| compound | symmetry | system | functional | remark | result |
|---|---|---|---|---|---|
| Dy-Hg-Zn compound Dy₄Hg₅Zn₂ | P2/m | - | Meep, on r²SCAN+rVV10 | - | wire-grid PER at 365 nm 21.4 dB; WGP transmission T (λ = 365 nm) 64 % |
| kermesite (Sb₂OS₂) | P1̄ | - | r²SCAN+rVV10 | - | average electron effective mass 0.52 mₑ |
| Sc-Ni-Ru compound Sc₆NiRu | I4/mmm | - | DFT-r2SCAN | - | volume 20.6 Å3/atom |
| sodium thallium plutonium oxide Na₂Tl₃PuO₆ | C2/m | - | DFT-r2SCAN | - | ΔE_hull 47 meV per atom; atomisation energy per atom 4.08 eV atom⁻¹; crystallographic density Dx 8.37 g/cm³; formation energy with SOC -1.705 eV atom⁻¹ |
| Sn0.929Zr0.071O2 | P42/mnm | random alloy | DFT-HSE06 | - | calculated band gap 3.08 eV |
| hafnium nitride Hf₅N₂ | C2/c | (331) surface, Hf₅N₂ termination above Hf₅N₂ | DFT-r2SCAN | - | specific surface energy 2.33 J m-2 |
| indium aluminum tin telluride In₂Al₂SnTe₄ | C2 | - | DFT-HSE06 | - | calculated minimum direct band gap 1.80 eV |
| Rb-Cd-Pb-Sn compound Rb₄Cd₂PbSn | Amm2 | - | r²SCAN with spin–orbit coupling | - | SOC-induced valence-band spin splitting 4 meV; valence-band spin-splitting strength αv 0.20 eV Å; SOC-induced conduction-band spin splitting 11 meV; spin-splitting strength α in the conduction band 0.24 eV Å |
| Cu₂IBr₄ | P1 | - | r²SCAN+rVV10 | - | volume 28.9 Å3/atom |
| CuGa3P2Se2 | P-4m2 | (114) surface, ending in CuGa3P2Se2 over CuGa3P2Se2, from the bulk band edges | DFT-r2SCAN | - | surface electron affinity 4.04 eV |
| MgAu3 | Cmcm | - | DFT-r2SCAN | - | product of resistivity and electron mean free path along the least favourable axis 18.9 ×10⁻¹⁶ Ω m² |
| Hf₂Ta₂CN₃ | P3m1 | - | SevenNet-l3i5 (machine-learned potential) | - | min. optical phonon freq. at Γ (imag. as negative) 72.56 1/cm |
| titanium nickel bismuth antimonide Ti₃Ni₄Bi₂Sb₂ | I4̄2m | free holes | HSE06 with spin–orbit coupling | - | Seebeck coefficient α for a doping density of 1e+18/cm³ at 600 K 505 μV/K; Seebeck coefficient α for a doping density of 1e+19/cm³ at 600 K 431 μV/K; Seebeck coefficient α for a doping density of 1e+20/cm³ at 600 K 238 μV/K; Seebeck coefficient α for a doping density of 1e+21/cm³ at 600 K 95 μV/K |
| calcium iridium palladium nitride Ca₂IrPdN | P4/mmm | - | DFT-r2SCAN | - | N NQCC (absolute value) 1.92 MHz; highest N NQR frequency 1.44 MHz |
| LiLa2NbO6 | P21/c | - | DFT-r2SCAN | - | bulk modulus B0 103 GPa |
| Sr₄N₂BrI | R3̄m | V_Sr× defect (site 2 of 2), 32 atoms per supercell | r²SCAN+D4 | - | net spin magnetic moment per cell 2 Bohr magnetons; highest spin moment of any atom 0.615 Bohr magnetons |
| bismuth scandium oxide BiScO₄ | P2/c | - | DFT-r2SCAN | - | net magnetization 0.00 μ_B/atom |
| cerium rhodium silicide Ce₄Rh₄Si₃ | C2/c | - | DFT-r2SCAN | - | N(EF) 0.87 per eV per atom |
| Fm-3m Na2S(110) on Fm-3m Na2Se(110), fit 3 | - | - | r²SCAN+rVV10 with HSE06 band edges | - | band offset VBM(Na₂S) − VBM(Na₂Se) -0.527 eV; band offset CBM(Na₂S) − CBM(Na₂Se) 0.112 eV |
| half-Heusler TbPtSb | - | - | GW (G₀W₀@r²SCAN) | 4f levels left out | calculated minimum direct band gap 0.62 eV; Z_VBM 0.77; QP renormalization factor Z_CBM 0.77 |
| sodium aluminum fluoride NaAlF₄ | Cmcm | - | DFT-r2SCAN | - | band center of the strongest IR absorption 607 1/cm; IR intensity of the most intense mode 341 km/mol; total integrated IR intensity 1690 km/mol; highest LO frequency of the IR-active modes 751 1/cm |
| fcc Co(100) covered by Nb₃Si₂(100) | - | - | r²SCAN+rVV10 | - | work of separation 4.10 J m-2; shortest interfacial contact distance 2.32 Å; contact potential -0.98 eV |
| CsScP₂Se₃S₄ | C2 | - | DFT-HSE06 | - | calculated band gap 2.64 eV |
| Sn₃Sb₂Se₃ | Pm3̄m | - | r²SCAN+rVV10 | - | bulk modulus B0 59 GPa |